DFT results

Q: What does r2SCAN+rVV10 with HSE06 band edges give for P-3m1 PtS2(0001) on Fm-3m MgO(100)?
A: The barrier height for holes going from PtS₂ to MgO is 0.579 eV and the barrier height for electrons going from MgO to PtS₂ is -4.91 eV.

Task: estimate the r2SCAN+rVV10 with HSE06 band edges result for hexagonal WS₂(0001)/orthorhombic BeSiN₂(100).
Answer: barrier height for holes going from WS₂ to BeSiN₂ 1.76 eV and barrier height for electrons going from BeSiN₂ to WS₂ -3.24 eV

Q: What does r2SCAN+rVV10 with HSE06 band edges give for trigonal CaMg₂Bi₂(0001)/cubic ZnAl₂O₄(100)?
A: The barrier height for holes going from CaMg₂Bi₂ to ZnAl₂O₄ is 4.52 eV and the barrier height for electrons going from ZnAl₂O₄ to CaMg₂Bi₂ is -0.95 eV.

Task: estimate the r2SCAN+rVV10 with HSE06 band edges result for half-Heusler LiAlSi(110)/cubic GaAs(100), fit 2.
Answer: barrier height for holes going from LiAlSi to GaAs 0.482 eV

Q: What does r2SCAN+rVV10 with HSE06 band edges give for P4mm PbTiO3(100) on F-43m TiCoSb(110)?
A: The barrier height for holes going from PbTiO₃ to TiCoSb is -1.85 eV and the barrier height for electrons going from TiCoSb to PbTiO₃ is -0.40 eV.

Task: estimate the r2SCAN+rVV10 with HSE06 band edges result for M'-GdTaO₄(111̄)/cubic Rb₂PtCl₆(100) (remark: 4f levels left out).
Answer: barrier height for holes going from GdTaO₄ to Rb₂PtCl₆ -0.89 eV and barrier height for electrons going from Rb₂PtCl₆ to GdTaO₄ 1.70 eV

Task: estimate the r2SCAN+rVV10 with HSE06 band edges result for tetragonal ZnSnAs₂(100)/kesterite Cu₂ZnGeTe₄(100).
Answer: barrier height for holes going from ZnSnAs₂ to Cu₂ZnGeTe₄ -0.308 eV and barrier height for electrons going from Cu₂ZnGeTe₄ to ZnSnAs₂ -0.0540 eV

Task: estimate the r2SCAN+rVV10 with HSE06 band edges result for orthorhombic InPO₄(011)/cubic RbI(100).
Answer: barrier height for holes going from InPO₄ to RbI -1.49 eV and barrier height for electrons going from RbI to InPO₄ -1.57 eV